NiRhRu<sub>4</sub> [P3m1], at a pressure of 5 GPa | HSE06 | density of states within about 0.2 eV of the Fermi level: 0.697 states/eV per atom